Simulation summary

revTPSS run on A15 Nb3Au finished: unit-cell volume (Z = 2) = 139.7 Å³
r2SCAN run on Tl3SeO3F3 [R3m, no. 160] finished: conventional cell volume (hexagonal axes) = 524.9 Å³, number of atoms in the cell = 30, volume per atom = 17.50 Å³